Computed values

| crystal | method | remark | result |
|---|---|---|---|
| film of ZnGeP$_{2}$(101) [I$\bar{4}$2d] on ZnSiAs$_{2}$(101) [I$\bar{4}$2d], lattice match 2 | r2SCAN+rVV10 with dielectric-dependent hybrid r2SCAN band edges | not checked against measurements | valence offset (film less substrate) -0.24 eV; conduction offset (film less substrate) -0.13 eV |
| F-43m TiCoSb(100) on Ima2 Sr2In2O5(100) | r2SCAN+rVV10 with HSE06 band edges | - | valence offset (film less substrate) 1.12 eV; conduction offset (film less substrate) 0.22 eV |
| P21/c La2SiO5(010) on Pa-3 MgSe2(100) | r2SCAN+rVV10 with HSE06 band edges | - | valence offset (film less substrate) -1.92 eV; conduction offset (film less substrate) 1.66 eV |
| film of 6H SiC(0001)B on ZrO$_{2}$(101) [P4$_{2}$/nmc] | r2SCAN+rVV10 with HSE06 band edges | - | valence offset (film less substrate) 2.55 eV; conduction offset (film less substrate) -0.233 eV |
| film of AlInP$_{2}$(100) [P$\bar{4}$m2] [zincblende (110)] on Ge(110) [Fd$\bar{3}$m] | r2SCAN+rVV10 with HSE06 band edges | not checked against measurements | valence offset (film less substrate) -1.37 eV; conduction offset (film less substrate) 0.15 eV |
| film of SiO$_{2}$(100) [P4$_{1}$2$_{1}$2] on ThO$_{2}$(110) [Fm$\bar{3}$m] | r2SCAN+rVV10 with HSE06 band edges | - | valence offset (film less substrate) -0.878 eV; conduction offset (film less substrate) 0.646 eV |
| I-42d CdSnP2(101) on I-42d ZnGeAs2(101), fit 3 | r2SCAN+rVV10 with dielectric-dependent hybrid r2SCAN band edges | not checked against measurements | valence offset (film less substrate) -0.44 eV; conduction offset (film less substrate) -0.13 eV |
| Pnma SrSnO3(010) on Fm-3m CaS(100) | r2SCAN+rVV10 with HSE06 band edges | - | valence offset (film less substrate) -1.78 eV; conduction offset (film less substrate) -1.60 eV |
| film of LiF(100) [Fm$\bar{3}$m] on ZrO$_{2}$(001) [P4$_{2}$/nmc], lattice match 2 | r2SCAN+rVV10 with HSE06 band edges | - | valence offset (film less substrate) -1.48 eV; conduction offset (film less substrate) 4.68 eV |
| Cm ScAl3N4(010) [wurtzite (11-20)] on P-3m1 CaCd2As2(0001) | r2SCAN+rVV10 with HSE06 band edges | - | valence offset (film less substrate) -2.39 eV; conduction offset (film less substrate) 1.75 eV |
| film of Cu$_{3}$TaS$_{4}$(110) [P$\bar{4}$3m] on CuGaS$_{2}$(110) [I$\bar{4}$2d] | r2SCAN+rVV10 with HSE06 band edges | - | valence offset (film less substrate) 0.0328 eV; conduction offset (film less substrate) 0.696 eV |
| film of TlBr(110) [Pm$\bar{3}$m] on ZnSe(110) [F$\bar{4}$3m] | r2SCAN+rVV10 with HSE06 band edges | - | valence offset (film less substrate) -0.846 eV; conduction offset (film less substrate) -1.34 eV |
| film of Na$_{2}$Te(111) [Fm$\bar{3}$m] on Li$_{2}$Se(111) [Fm$\bar{3}$m] | r2SCAN+rVV10 with HSE06 band edges | - | valence offset (film less substrate) 0.51 eV; conduction offset (film less substrate) -0.44 eV |
| R-3m KErTe2(0001) on P63mc CdSe(0001)A | r2SCAN+rVV10 with HSE06 band edges | 4f levels left out | valence offset (film less substrate) 0.965 eV; conduction offset (film less substrate) 1.15 eV |
| film of PbS(100) [Fm$\bar{3}$m] on CrN(100) [Fm$\bar{3}$m] | r2SCAN+rVV10 with HSE06 band edges | - | valence offset (film less substrate) -0.02 eV |
| film of ZrO$_{2}$(001) [P4$_{2}$/nmc] on HfZrO$_{4}$(001) [P$\bar{1}$] [baddeleyite (001)] | r2SCAN+rVV10 with HSE06 band edges | - | valence offset (film less substrate) -0.59 eV; conduction offset (film less substrate) -0.27 eV |
| film of RhF$_{3}$(10$\bar{1}$4) [R$\bar{3}$c] on SrF$_{2}$(110) [Fm$\bar{3}$m] | r2SCAN+rVV10 with HSE06 band edges | - | valence offset (film less substrate) 1.99 eV; conduction offset (film less substrate) -3.88 eV |
| R-3 ZnPdF6(0001) on Fd-3m Si(111) | r2SCAN+rVV10 with HSE06 band edges | - | valence offset (film less substrate) -2.59 eV; conduction offset (film less substrate) 0.195 eV |
| film of Al$_{2}$O$_{3}$(0001) [R$\bar{3}$c] on AlInP$_{2}$(100) [P$\bar{4}$m2] [zincblende (110)] | r2SCAN+rVV10 with HSE06 band edges | - | valence offset (film less substrate) -2.15 eV; conduction offset (film less substrate) 3.86 eV |
| film of RbSmO$_{2}$(0001) [R$\bar{3}$m] on SnS$_{2}$(0001) [P$\bar{3}$m1] | r2SCAN+rVV10 with HSE06 band edges | 4f levels left out | valence offset (film less substrate) 1.21 eV; conduction offset (film less substrate) 3.81 eV |
| film of RbLuO$_{2}$(0001) [R$\bar{3}$m] on AlInN$_{2}$(100) [Pmc2$_{1}$] [wurtzite (11-20)] | r2SCAN+rVV10 with HSE06 band edges | - | valence offset (film less substrate) 2.01 eV; conduction offset (film less substrate) 4.67 eV |
| film of Ba$_{2}$SnO$_{4}$(001) [I4/mmm] on MoSe$_{2}$(0001) [P6$_{3}$/mmc] | r2SCAN+rVV10 with HSE06 band edges | - | valence offset (film less substrate) -0.08 eV; conduction offset (film less substrate) 2.94 eV |
| Fm-3m Ar(111) on R-3 YI3(0001) | r2SCAN+rVV10 with HSE06 band edges | - | valence offset (film less substrate) -4.24 eV; conduction offset (film less substrate) 2.79 eV |
| film of RbAu(110) [Pm$\bar{3}$m] on Bi$_{12}$GeO$_{20}$(110) [I23] | r2SCAN+rVV10 with HSE06 band edges | - | valence offset (film less substrate) 1.95 eV; conduction offset (film less substrate) -1.24 eV |